PET-MAD-S 1.6 (machine-learned potential) gives rhombohedral SrCaF4 (space group R-3m) a unit cell volume (hexagonal axes) of 267.5 Å³, a number of formula units Z of 3 and a volume per atom of 14.86 Å³.
DFT (r2SCAN) predicts that hexagonal MgZr6Bi2 (space group P-62m) has a unit cell volume of 211.8 Å³ and a number of formula units Z of 1.
MACE-MPA-0 (machine-learned potential) predicts that HfZrN2 (space group P-6m2) has a unit cell volume of 47.83 Å³ and a number of atoms in the cell of 4.
DFT (r2SCAN) predicts that CrGe4 (space group Cmmm) has a unit cell volume of 173.2 Å³ and a number of formula units Z of 2.
MACE-MPA-0 (machine-learned potential) gives rock-salt yttrium nitride a unit cell volume (8 atoms) of 118.8 Å³.
r2SCAN+rVV10 gives CaBeC (space group P42/mmc) a unit cell volume (6 atoms) of 88.02 Å³ and a volume per atom of 14.67 Å³.
DFT (r2SCAN) gives orthorhombic Sr2Au3Al5 (space group Ibam) a unit cell volume (Z = 4) of 848.8 Å³.
r2SCAN+rVV10 gives orthorhombic C12H8Cl2CoN4 (space group Fdd2) a unit cell volume of 2482 Å³, a number of formula units Z of 8 and a volume per atom of 11.49 Å³.
DFT (r2SCAN) gives cubic VRu4Be3 (space group Im-3m) a unit cell volume (16 atoms) of 182.4 Å³.
r2SCAN+rVV10 predicts that orthorhombic Si3PCl (space group Pca21) has a unit cell volume of 444.2 Å³, a number of atoms in the cell of 20 and a volume per atom of 22.21 Å³.
DFT-PBEsol gives cubic barium iron tantalate (Ba2FeTaO6) (space group Fm-3m) (remark: not the ground state) a unit cell volume of 526.1 Å³ and a number of formula units Z of 4.
DFT (r2SCAN) predicts that Ca3MoN3 (space group P63/m) has a unit cell volume of 246.4 Å³ and a number of atoms in the cell of 14.
PET-MAD-S 1.6 (machine-learned potential) gives TiNb5N6 (space group P-6m2) a unit cell volume (12 atoms) of 126.1 Å³.
PET-OMat-S (machine-learned potential) gives tetragonal Sc3AuAl2 (space group P4/mmm) a unit cell volume (6 atoms) of 117.2 Å³.
DFT (r2SCAN) predicts that monoclinic Ga2ZrO3 (space group P21/c) has a unit cell volume of 1009 Å³ and a number of formula units Z of 12.
DFT (r2SCAN) gives orthorhombic Hf6NTe2 (space group P21212) a unit cell volume of 399.4 Å³ and a number of atoms in the cell of 18.
OFR2 gives monoclinic Ag7PbP3S12 (space group P21/c) a unit cell volume of 1947 Å³ and a number of atoms in the cell of 92.
PET-OMat-S (machine-learned potential) gives orthorhombic Rb2Mg2BiAs (space group Imma) a unit cell volume (24 atoms) of 811.0 Å³.
PET-OMAD-S (machine-learned potential) predicts that tetragonal Ge3STe2 (space group I4/mmm) has a unit cell volume (Z = 2) of 283.1 Å³.
DFT-PBEsol gives cubic Zr3TaC4 (space group Pm-3m) a unit cell volume (8 atoms) of 97.73 Å³.
hybrid DFT (HSE06) gives rhombohedral Zn2Ga2AlAs3S2 (space group R3m) a unit cell volume (hexagonal axes, 30 atoms) of 656.4 Å³ and a volume per atom of 21.88 Å³.
rVV10 predicts that C28H14F2N4 (space group P-1) has a unit cell volume (Z = 1) of 508.0 Å³.
DFT (r2SCAN) gives Pb2SrCaTe4 (space group P2/m) a unit cell volume of 282.5 Å³ and a number of formula units Z of 1.
DFT (r2SCAN) predicts that tetragonal Ru2CuAl3 (space group P4/mmm) has a unit cell volume of 79.15 Å³ and a number of formula units Z of 1.